With r2SCAN, we obtain for Zr3Cu4Si2 in contact with GaN(10-10) an interface energy per unit area of -0.39 J/m2.
With r2SCAN, we obtain for MnRu5Al6 (Immm, No. 71) a shear elastic modulus of 118 GPa, a modulus of elasticity in tension of 294 GPa, a transverse contraction ratio of 0.25, a theoretical density of 7.46 g/cm^3, an inverse volume compressibility of 195 GPa and an elastic anisotropy (universal index) of 0.13.
With r²SCAN with spin–orbit coupling, we obtain for C12H6N4O2S2 (P21/c, No. 14) an energy separation of the spin-split valence bands of 0.00 meV, a valence-band spin-splitting strength αv of 0.00 eV Å, a conduction-band spin splitting of 0.00 meV and a spin-splitting strength α in the conduction band of 0.00 eV Å.
With r²SCAN+rVV10, we obtain for Y2Se3 (Fddd, No. 70) (at 300 K) a force from third-order IFCs as % of that from second-order IFCs at classical thermal displacements of 18, a percentage of the inverse lifetime of heat-carrying phonons due to four-phonon collisions of 4 and a coherence contribution to lattice thermal conductivity in percent of 7.